First-principles data

B2NP [Pmma]; r²SCAN+D3(BJ); volume of the unit cell (Z = 2) 98.21 Å³; volume per atom 12.28 Å³
rutile germania [P4_2/mnm]; MACE-MPA-0 (machine-learned potential); volume of the unit cell 58.37 Å³; number of formula units Z 2
Ca2LaAsO6 [P2_1/c]; MACE-MPA-0 (machine-learned potential); volume of the unit cell 267.7 Å³; number of atoms in the cell 20
MgNiH3 [Pm-3m]; r²SCAN; volume of the unit cell (Z = 1) 36.40 Å³
LaY3Co2In2 [Cm]; GGA-PBEsol; volume of the unit cell 376.9 Å³; number of atoms in the cell 16
BaPdSi [P2_13]; r²SCAN; volume of the unit cell (12 atoms) 301.2 Å³; volume per atom 25.10 Å³
MnCo8 [I4/mmm]; r²SCAN; volume of the unit cell 200.2 Å³; number of formula units Z 2; volume per atom 11.12 Å³
CrRuAl3 [P4mm]; r²SCAN; volume of the unit cell (10 atoms) 139.0 Å³